compound & symmetry & functional & phonon energy ħω below which 50% of the resistivity ρ(77 K) arises [meV] \\
\hline
HfGeTe & P4/nmm, #129 & DFT (r2SCAN) & 16 \\
Ni$_2$ZrSi$_2$ & I4/mmm, #139 & DFT (r2SCAN) & 18 \\
InIr$_2$Sc & P4/mmm, #123 & PBEsol with spin–orbit coupling & 12 \\
pyrite-type Bi$_2$Pt & Pa-3, #205 & DFT (r2SCAN) & 8.4 \\
ThSi & Pnma & DFT (r2SCAN) & 10 \\
YNiAl4 & Cmcm & DFT (r2SCAN) & 16 \\
Pd$_2$SrAs$_2$ & I4/mmm, #139 & DFT (r2SCAN) & 6.3 \\
CuPt$_2$Sr$_2$ & Immm, #71 & PBEsol with spin–orbit coupling & 9.7 \\
Ga$_2$ZnRuSc$_4$ & R-3m, #166 & DFT (r2SCAN) & 12 \\
Pd$_2$MgLaP$_2$ & P-3m1, #164 & DFT (r2SCAN) & 6.0 \\